Task: estimate the DFT (r2SCAN) result for Cd4Se3Te (space group P3m1).
Answer: lowest optical phonon at the zone centre (negative if imaginary) 24.72 cm⁻¹, mean lattice thermal conductivity at 300 K 4.611 W/(m K), lattice thermal conductivity across the c axis at 300 K 4.784 W/(m K), lattice thermal conductivity along the c axis at 300 K 4.265 W/(m K) and mean lattice thermal conductivity at 300 K with a single isotope of each element 4.684 W/(m K)

Task: estimate the DFT (PBEsol) result for orthorhombic Pb1 S2 Se3 Sn4 (space group Imm2).
Answer: lowest optical phonon at the zone centre (negative if imaginary) -56.27 cm⁻¹

Q: What does DFT (r2SCAN) give for Ag3TiF7 (space group R3m) (+2% uniaxial strain along [11-20])?
A: The lowest optical phonon at the zone centre (negative if imaginary) is 61.23 cm⁻¹, the mean electronic relative permittivity is 3.438 and the long-wavelength refractive index (mean over directions) is 1.854.

Task: estimate the PET-MAD-S 1.6 (machine-learned potential) result for orthorhombic La2 Pd1 Si3 (space group Pmm2) (under biaxial strain of +3% in the (001) plane, other dimensions fixed).
Answer: lowest optical phonon at the zone centre (negative if imaginary) 70.68 cm⁻¹

Task: estimate the DFT (r2SCAN) result for cubic Al1 Co1 Ir1 Zr1 (space group F-43m).
Answer: lowest optical phonon at the zone centre (negative if imaginary) 167.5 cm⁻¹

Q: What does DFT (r2SCAN) give for C49 hafnium disilicide (under biaxial strain of +1.5% in the (010) plane, other dimensions fixed)?
A: The lowest optical phonon at the zone centre (negative if imaginary) is 101.6 cm⁻¹.

Task: estimate the DFT (r2SCAN) result for rhombohedral C1 Ge2 Si2 (space group R3m).
Answer: lowest optical phonon at the zone centre (negative if imaginary) 61.61 cm⁻¹

Q: What does r2SCAN+D4 give for cubic F3 H1 Li4 (space group Pm-3m) (+2.25% shear, axes [110] and [001])?
A: The lowest optical phonon at the zone centre (negative if imaginary) is 245.7 cm⁻¹, the mean electronic relative permittivity is 2.228 and the long-wavelength refractive index (mean over directions) is 1.493.

Q: What does DFT (PBEsol) give for tetragonal Hf2 Mo1 Pt1 (space group P4/mmm)?
A: The lowest optical phonon at the zone centre (negative if imaginary) is 84.76 cm⁻¹, the resistivity from phonons at 300 K (in the basal plane) is 14.92 μΩ cm, the resistivity from phonons at 300 K (along c) is 21.10 μΩ cm, the electron-phonon coupling constant λ is 0.363 and the electrons' mean free path at 300 K is 8.177 nm.

Q: What does DFT (PBEsol) give for monoclinic Al1 As1 In3 N3 (space group Pm)?
A: The lowest optical phonon at the zone centre (negative if imaginary) is 60.23 cm⁻¹.

Q: What does HISS give for TiNi5 (space group Cmmm)?
A: The lowest optical phonon at the zone centre (negative if imaginary) is 175.0 cm⁻¹.

Task: estimate the DFT (r2SCAN) result for trigonal Ag1 Cu2 Pd3 (space group P-3m1) (+2.4% shear, axes [11-20] and [0001]).
Answer: lowest optical phonon at the zone centre (negative if imaginary) 45.72 cm⁻¹